Computed values

Calculations on orthorhombic Cs2RbAlSb2 (space group Ibam, no. 72) with r²SCAN+rVV10 yield a calculated Eg^dir (with SOC) of 1.07 eV.